r2SCANh gives Ag2GeHgSe3Te (P1, no. 1) a heat of formation of -0.3 eV per atom.

r2SCAN meta-GGA gives HgMg7S6Se2 (P3m1, no. 156) a unit-cell parameter a of 4.073 angstrom, a c lattice constant of 26.60 angstrom, a ρ of 3.133 g cm⁻³ and an average nearest-neighbour interatomic distance of 2.468 angstrom.

r2SCAN+SOC predicts that p-type carriers in BiCa2 (I4/mmm, no. 139) (remark: The undoped crystal's own electrons and holes change the coefficient by 10 μV/K or more up to 10¹⁹ per cm³ at 300 K, up to 10²⁰ at 600 K and up to 10²¹ at 900 K, and the second set's often at heavier doping and lower temperature too. Those values, of which some even have their sign reversed, hang on the gap, and on giving electrons and holes the same relaxation time. r2SCAN usually makes a gap too narrow. HSE06 gives these bands a gap of 0.44 eV) has a largest ratio of power factor to scattering time at 300 K of 12 ×10¹⁰ W/(m K² s), a largest ratio of power factor to scattering time at 600 K of 13 ×10¹⁰ W/(m K² s) and a largest ratio of power factor to scattering time at 900 K of 7.6 ×10¹⁰ W/(m K² s).

HSE06 hybrid DFT predicts that the (100) surface of InAl4PSb4 (I-4) (9.6 Å film) has a computed band gap E_g of 0.9 eV.

r2SCAN meta-GGA predicts that tetragonal Ta (P-421m, no. 113) has a colour parameter L* of 82, a CIE 1976 a* coordinate of -1, a colour coordinate b* of 3 and a CIELAB chroma of 3.

r2SCAN+rVV10 predicts that AsHg3ISe4 (P63mc, no. 186) has an avg. Bader vol. (Hg) of 25.1 Å3, an avg. Bader vol. (As) of 26.2 Å3, an avg. Bader vol. (Se) of 29.1 Å3 and an avg. Bader vol. (I) of 41.8 Å3.

r2SCAN+D3(BJ) predicts that C9H6FNO3S (P-1, no. 2) has a CBM effective mass of 3.24 m_e.

r2SCAN+rVV10 predicts that Fm-3m NbN(100) on P63/m Si3N4(10-10) (remark: this method failed a lab check: work of separation) has a work of separation per unit area of 2.16 J m⁻².

r2SCAN+rVV10 predicts that Mn4FePtNi4 (P4/m) has a mean atomic volume of 13 Å³/atom.

r2SCAN+U gives the (10-4) surface of V(CO3)2 (P21/c) (ending in O over O and O) an O surface-atom displacement along the outward normal, referenced to the slab center of -0.63 angstrom.

r2SCAN meta-GGA predicts that Ca3CuN2O (P4/mmm, no. 123) has a heat of formation of -1.4 eV per atom.

r2SCAN meta-GGA predicts that Be17Nb2 (R-3m, no. 166) has a modulus of rigidity (G) of 162 GPa and a Young's modulus of 354 GPa. Measurements on it find a shear modulus of 143 GPa (hR19) and a Young's modulus of 296.3 GPa (rhombohedral).

r2SCAN+U gives langasite-type Ba3Co3O14P2Te (300 K) a median mean free path Λ of thermal energy carriers of 31 nm, a median velocity of the phonons responsible for heat conduction of 2.2 km/s and a median τ of heat-carrying phonons of 8.8 ps.

HSE06 hybrid DFT gives AlGaIn4N6 (Pm, no. 6) a computed band gap E_g of 1.3 eV.

r2SCAN meta-GGA gives KLiPaS3 (Cmcm, no. 63) an electron density-of-states effective mass of 11 m_e, a N_c at 300 K of 8.7e+20 cm^-3, an energy offset of the next same-spin conduction band of 0.00 eV, a hole density-of-states effective mass of 26 m_e, an effective density of states in the valence band at 300 K of 3.3e+21 cm^-3 and an energy separation to the next valence band of the same spin of 0.00 eV.

r2SCAN meta-GGA predicts that H6K2O6Sn (R-3, no. 148) has a Fröhlich coupling constant α for electrons of 2.74, an electron polaron binding energy E_p of 135 meV, a polaron-renormalized electron effective mass of 0.76 m_e, a dimensionless Fröhlich hole–phonon coupling constant of 10.5 and a mean longitudinal optical phonon energy of 47 meV.

r2SCAN+rVV10 gives a TiAl(110)/TbHg(110) junction a work of separation per unit area of 2.19 J m⁻², a shortest nearest-neighbour distance across the interface of 2.71 angstrom and an interfacial contact potential of 0.47 eV.

r2SCAN+rVV10 with HSE06 band edges predicts that a Ga interstitial in BaGa2Se4 (Cccm, no. 66) (remark: further charges may be stable) has a transition level ε(+1/0) measured from the VBM of 2.75 eV and a transition level ε(+1/0) measured down from the CBM of 0.06 eV.

HISS predicts that MgRhTi2 (P4mm, no. 99) (at 6 gigapascals) has a mean density of states in a window of roughly ±0.2 eV centred on E_F of 0.366 states/eV per atom and a Fermi velocity averaged over the Fermi surface of 4.153 10⁵ m/s.

HSE06 hybrid DFT gives Mg2Pd (I4/mmm, no. 139) (lattice parameters set to Ti2Pd values) a min. optical phonon freq. at Γ (imag. as negative) of 211.0 cm-1.

r2SCAN meta-GGA predicts that Bi2ScIrO8 (Cmmm) has a bulk modulus of 135 GPa.

r2SCAN+rVV10 gives an Ag(111) coating on rock salt-type TiN(001) an interface separation energy of 1.40 J m⁻², an interfacial work of adhesion (bounded above by 2γ of the metal) of 1.40 J m⁻², a contact angle of 83 degrees and an interfacial distance of 2.75 angstrom.

r2SCAN+rVV10 gives Br6InLiRb2 (Fm-3m, no. 225) a mean energy of the filled bromine 4p states measured from the valence band edge of -1.34 eV.

r2SCAN meta-GGA predicts that germanium-antimony-selenium glass (15 at.% Ge, 34 at.% Sb and 51 at.% Se) (remark: a learned potential made the glass) has a zero-frequency dielectric constant of 22.524.

r2SCAN meta-GGA gives the (001) BaMo3O10 surface (P21/c, no. 14) (O termination above O and Ba) an O surface-atom displacement along the outward normal, referenced to the slab center of -0.09 angstrom.

HSE06 hybrid DFT gives Ba3BiIn (C2/m, no. 12) a computed band gap E_g of 0.0 eV.

r2SCAN meta-GGA gives Sc13Ga2 (P-1) a computed band gap E_g of 0.0 eV.

HSE06 hybrid DFT predicts that F6NaTiTl2 (I4/mmm, no. 139) has a computed band gap E_g of 2.6 eV.

r2SCAN with HSE06 band edges predicts that a substitutional Nb impurity at the W site in β-La2O6W (Wyckoff position 4a (0.05, 0.73, 0.82)) has a transition level ε(+3/+2) measured from the VBM of 0.36 eV and a transition level ε(+3/+2) measured down from the CBM of 4.38 eV.

r2SCAN meta-GGA gives Cr2FeNi9 (P4/mmm, no. 123) an unscreened plasma energy of the conduction electrons of 3.65 eV, a minimum Drude plasma frequency over polarization directions of 3.08 eV, a first (lowest) plasmon energy of 11.97 eV, a −ε_1/ε_2 at 633 nm of 0.21, a solar absorptance at zero transmittance of 33 % and a T_vis of a 10 nm film of 14 %.

r2SCAN meta-GGA gives a neutral Th vacancy defect in B4MoTh (Cmmm, no. 65) (μ_Th at the Th-rich limit) an unrelaxed defect formation energy of 5.07 eV and a net moment change of -1.6 Bohr magnetons.

DFT (PBEsol) gives a neutral F vacancy defect (next to 1 Mn) in F5LaMn (C2/c, no. 15) (relative to the pure elements, supercell of 28 atoms) (remark: not the ground state) a ΔE_f of 5.9 eV.